| crystal | symmetry | theory | result |
|---|---|---|---|
| trigonal Cs₃KHg₂F₉ | P3̄m1 | r²SCAN | Curie point temperature 112 K; mean-field estimate of the ordering temperature 298 K; Curie–Weiss temperature 264 K |
| orthorhombic YScCr₂O₈ | F222 | r2SCAN+U | Curie point temperature 52 K; mean-field estimate of the ordering temperature 73 K; Curie–Weiss temperature 73 K; bandwidth of spin-wave excitations 70 meV; stiffness constant D in the magnon dispersion E = Dq² 105 meV Å²; exchange stiffness constant A_ex 0.57 pJ/m |
| orthorhombic CrFeAl₁₂ | Amm2 | r²SCAN | Curie point temperature 160 K; mean-field estimate of the ordering temperature 196 K |